Calculated properties

| formula | space group | functional | remark | enthalpy of mixing ΔH$_{mix}$ from the R$\bar{3}$m end members CuAlO$_{2}$ and CuInO$_{2}$ [meV atom⁻¹] |
|---|---|---|---|---|
| Cu3AlIn2O6 | C2/m | revPBE+D3 | doubtful: it includes the strain energy of another functional's geometry | 30.97 |